Calculated properties

## Tl₃ScO₃ in C2/m, no. 12
DFT-r2SCAN results
net magnetic moment: 0.00 μB/atom

## brannerite-type zinc metavanadate in C2/m, no. 12
r2SCAN+U results
net magnetic moment: 0.00 μB/atom

## LiBa₂Zr(PO₄)₃ in P6₃, no. 173
DFT-r2SCAN results
net magnetic moment: 0.00 μB/atom

## NpMoO₄ in Cmmm, no. 65
r2SCAN+U results
net magnetic moment: 0.83 μB/atom